Computed values

* β-AlIn0.25Ga0.75O3/β-AlGaO3 on β-Al0.25Ga1.75O3(−201): a dielectric-dependent hybrid with spin–orbit coupling (remark: this method failed a lab check: barrier for holes) valence band offset (first layer relative to the second layer) 0.186 eV